Computed values

VCrPt2 (Cmmm, no. 65)
functional: DFT (r2SCAN)
magnetic moment: 0.00 μB per atom

Al4SiO8 (C2/m, no. 12), nitrogen substitutional on oxygen (N_O), Wyckoff site 4i, x = 0.36, y = 0, z = 0.54
functional: r2SCAN with HSE06 band edges
unpaired electrons (charge +2): 1
unpaired electrons (charge +1): 0.00
unpaired electrons (charge 0): 1
unpaired electrons (charge -1): 0.00

MoSe2(0001) (P63/mmc)/KAs(010) (P212121) interface
functional: r2SCAN+rVV10
work of separation: 0.26 J/m²
shortest distance across: 3.22 Å
interface dipole: 2.03 eV

Li2BaSiS4 (I-42m, no. 121)
functional: PET-MAD-S 1.6 (machine-learned potential)
lowest optical phonon at the zone centre (negative if imaginary): 96.70 cm⁻¹

Cs3FeS3 (Cmce, no. 64)
functional: r2SCAN+rVV10
field gradient Vzz (Fe): 3.89 ×10²¹ V/m²
field gradient's asymmetry (Fe): 0.52

rock-salt ScSe (Fm-3m), +0.75% biaxial strain in the (110) plane
functional: DFT (PBEsol)
lowest optical phonon at the zone centre (negative if imaginary): 234.0 cm⁻¹

AgCrTiS4 (I212121, no. 24)
functional: DFT (r2SCAN)
electron effective mass: 0.55 electron masses

Er3BeCrS7 (P63, no. 173), for T = 600 K
functional: DFT (r2SCAN)
frequency below which heat is carried (50%): 38 cm-1
frequency below which heat is carried (90%): 178 cm-1

Bi4TeS5 (Pmc21)
functional: r2SCAN+rVV10
density: 6.67 g/cm³
energy above competing phases: 25 meV/atom
cohesive energy: 3.21 eV/atom

URhPO (P4/nmm, no. 129)
functional: DFT (r2SCAN)
site moments (U): 1.85 μB
site moments (Rh): 0.05 μB
site moments (O): -0.05 μB

ordered TaGe0.5Si1.5 (P4mm, no. 99)
functional: DFT (r2SCAN)
shear modulus: 148 GPa
Young's modulus: 350 GPa

FeGa2Te4 (P-42m, no. 111), under uniaxial strain of -2.4% in the [001] direction
functional: TM
remark: not the ground state
density of states within about 0.2 eV of the Fermi level: 0.123 states/eV per atom
spin polarisation near the Fermi level: 8.70 %
largest spin moment on one atom: 3.195 μB

Al3PAs2 (Imm2, no. 44), (010) slab, thickness t = 11.9 Å
functional: PBE0@PBE
calculated band gap: 2.42 eV

In8Bi (I4/mmm, no. 139)
functional: DFT (r2SCAN)
states at the Fermi level: 0.47 per eV per atom

Y2AgSb4 (P-4m2)
functional: r2SCAN+rVV10
calculated band gap: 0.00 eV

K2AgAs (Cmcm, no. 63)
functional: r2SCAN+rVV10
mean Bader basin volume (K): 22.7 Å³
mean Bader basin volume (Ag): 30.3 Å³
mean Bader basin volume (As): 40.1 Å³

CaMnO3 (Pnma), (120) surface
functional: r2SCAN+U
surface energy: 1.57 J/m²

ThZr2F12 (C2/m), holes
functional: HSE06 + SOC
remark: The holes are so heavy that they may hop rather than move in bands, which the calculation assumes
Seebeck coefficient at 300 K (doping 1e+18 per cm³): 820 μV/K
Seebeck coefficient at 300 K (doping 1e+19 per cm³): 622 μV/K
Seebeck coefficient at 300 K (doping 1e+20 per cm³): 424 μV/K
Seebeck coefficient at 300 K (doping 1e+21 per cm³): 224 μV/K

ZrNbCu2Si4 (P4mm), Ta substituting for Zr, 1 in 4
functional: DFT (r2SCAN)
lattice constant a: 3.610 Å
lattice constant c: 8.888 Å
mean distance from the doped site to its 12 nearest neighbours: 2.815 Å
change in volume per atom: -1.440 %

Pu2ZnSi3 (Fmmm, no. 69)
functional: DFT (r2SCAN)
volume: 19.6 Å³ per atom

Sr2AgIn5 (Cmcm, no. 63)
functional: DFT (r2SCAN)
electrons per atom (filled shells, Ag 4d): 9.8
band centre from the Fermi level (filled shells, Ag 4d): -5.02 eV
electrons per atom (filled shells, In 5s): 1.2
band centre from the Fermi level (filled shells, In 5s): -5.56 eV
electrons per atom (filled shells, In 5p): 2.3
band centre from the Fermi level (filled shells, In 5p): -2.72 eV

Cd2SnO4 (Pbam)
functional: DFT-LDA
formation energy: -1.60 eV per atom

Zr5CdPb3 (P63/mcm, no. 193)
functional: DFT (r2SCAN)
elastic constant (C11): 189 GPa
elastic constant (C12): 80.9 GPa
elastic constant (C13): 50.2 GPa
elastic constant (C33): 205 GPa
elastic constant (C44): 51.0 GPa

Au7Sn2C (C2/m, no. 12)
functional: DFT (r2SCAN)
formation energy: 0.04 eV per atom